Computed values

formula  symmetry  system  functional  remark  result
amorphous LaAlO₃  -  Co atom occupying an Al site  HSE06  this method missed its lab check; a learned potential made the glass  site-to-site standard deviation of the vertical transition level (+1 → 0) relative to the valence band maximum 0.36 eV; site-to-site standard deviation of the vertical transition level (0 → -1) relative to the valence band maximum 0.13 eV; site-to-site standard deviation of the vertical transition level (-1 → 0) relative to the valence band maximum 0.24 eV; site-to-site standard deviation of the vertical transition level (-2 → -1) relative to the valence band maximum 0.31 eV
Ca₃P₂Rh₂  Pbcm  -  r2SCAN  -  shear modulus 42 GPa; elastic modulus (E) 108 GPa
AgCu₆Ni₂Sn₃  Imm2  -  SevenNet-0 (machine-learned potential)  -  modulus of rigidity (Hill average) 19.89 GPa; E_Hill 56.68 GPa; νH 0.425; speed of sound (longitudinal, polycrystalline) 4.072 km/s; vt (polycrystal) 1.472 km/s; ΘD (elastic) 204.1 K
Pd₅Pt₄Sc₄  I4/m  -  r2SCAN  -  plasma frequency 3.30 eV; root mean square (RMS) electron velocity on the Fermi surface 4.06 ×10⁵ m/s; resistivity–mean free path product (ρλ) 20.2 ×10⁻¹⁶ Ω m²; minimum plasma frequency 3.26 eV; largest principal value of ωp 3.39 eV; resistivity–mean free path product along the best axis 18.2 ×10⁻¹⁶ Ω m²
InSe₂  C2/m  p-type carriers  r2SCAN + spin-orbit coupling  The undoped crystal's own electrons and holes change the coefficient by 10 μV/K or more up to 10¹⁸ per cm³ at 600 K and up to 10¹⁹ at 900 K, and the second set's often at heavier doping and lower temperature too. Those values, of which some even have their sign reversed, hang on the gap, and on giving electrons and holes the same relaxation time. r2SCAN usually makes a gap too narrow. HSE06 gives these bands a gap of 0.87 eV  maximum PF/τ at room temperature 11 ×10¹⁰ W/(m K² s); maximum PF/τ at 600 K 27 ×10¹⁰ W/(m K² s); maximum PF/τ at 900 K 44 ×10¹⁰ W/(m K² s)
AgC4N3  Ima2  -  r2SCAN+rVV10  -  bulk modulus B0 29 GPa
Ca₂Fe₃O₈  P1̄  -  r2SCAN+U  -  elastic constant C44 30.7 GPa; elastic constant C55 52.8 GPa; elastic constant C66 62.5 GPa; elastic constant C14 14.2 GPa; elastic constant C15 -5.9 GPa; elastic constant C16 22.3 GPa
Tl5AgO2Te  P4/mmm  -  MACE-MPA-0 (machine-learned potential)  without LO-TO splitting  top zone-centre optical mode 464 cm^-1
CCr₃Ge  Cmcm  double counting: fixed, bands: pbesol, kelvin: 600  PBEsol+DMFT at 600 K with a fixed double counting  -  percentage of magnetic-ion-derived states at the poorer edge of the DMFT gap Eg, reported as 0 if Eg is zero or set by a wide band 0.00 %
MoC (101̄0) covered by Bi (0001)  -  -  r2SCAN+rVV10  -  work of separation (WoS) 1.00 J m⁻²; work of adhesion (capped at twice the metal surface energy) 0.62 J m⁻²; Young's contact angle 0 °; interface distance d_int 2.20 Å
SiTe₄V₂  P2₁/c  -  r2SCAN+rVV10  -  formation energy per atom -0.4 eV per atom
TaNi  P4/mmm  -  HISS  -  lowest optical-branch frequency at the BZ center (negative for an imaginary mode) 173.4 cm^-1
Pd₃Sn₂  Ibam  -  r2SCAN  -  Vzz(Sn) -9.99 ×10²¹ V/m²; asymmetry parameter of the electric field gradient at Sn 0.47
Mn3Sn3Te2O16  Cm  -  r2SCAN+U  -  ∂Eg/∂p -10.8 meV/GPa; calculated volume deformation potential of the band gap aV 1.21 eV; calculated change in the smallest direct energy gap per unit volumetric strain 1.05 eV; volume scaling exponent of the magnetic moment 0.15; hydrostatic bulk modulus 111 GPa
CaLa₂O₆V  P2₁/c  -  r2SCAN+U  -  Curie temperature 4.6 K; magnetic ordering temperature in the mean-field approximation 6.4 K; Curie-Weiss temperature θCW 6.4 K; spin wave (SW) bandwidth WSW 6.3 meV; stiffness constant D in the magnon dispersion E = Dq² 14 meV Å²; micromagnetic exchange constant 0.04 pJ/m
RbBe2PH2  Cmcm  at 300 K  r2SCAN  -  size of cubic forces relative to harmonic forces in per cent for classical thermal motion 20; 4ph percentage of the scattering rate of heat-carrying modes 11; coherence contribution to lattice thermal conductivity in percent 3